formula; symmetry; theory; result
monoclinic Si2CN4; Cc, monoclinic; r²SCAN+rVV10; "cell volume 354.8 Å³; number of formula units Z 4; volume per atom 12.67 Å³"
ε-SnAg3; Pmmn, orthorhombic; DFT-PBEsol; "cell volume (Z = 2) 145.3 Å³; volume per atom 18.16 Å³"